Calculated properties

- Pd4PtCu [P2/m]: r²SCAN avg. Bader vol. (Pd) 14.8 Å³, avg. Bader vol. (Pt) 16.9 Å³, avg. Bader vol. (Cu) 11.0 Å³
- PtRbCs$_5$Te$_2$ [Pnma]: r2SCAN+rVV10 modulus of elasticity in shear 5 GPa, elastic modulus (E) 14 GPa